At the PET-OMat-S (machine-learned potential) level, Y2CuAl3 in P3m1 shows a bulk modulus B$_0$ of 74 GPa. According to r2SCAN meta-GGA, Pt$_2$Au in P-3m1 has a bulk modulus B$_0$ of 229 GPa. According to r²SCAN+rVV10, ScHSe in P-6m2 has a bulk modulus B$_0$ of 101 GPa. According to r2SCAN meta-GGA, YCo$_4$B$_4$ in P4$_2$/nmc has a bulk modulus B$_0$ of 235 GPa. At the DFT (PBEsol) level, HfZrCS in P-6m2 shows a bulk modulus B$_0$ of 185 GPa. At the r2SCAN meta-GGA level, UCoC$_2$ in P4/nmm shows a bulk modulus B$_0$ of 231 GPa. According to r2SCAN meta-GGA, monoclinic AgLaO12P4 in P21/c has a bulk modulus B$_0$ of 50 GPa. At the r2SCAN meta-GGA level, Zr2Se2S in C2/m shows a bulk modulus B$_0$ of 78 GPa.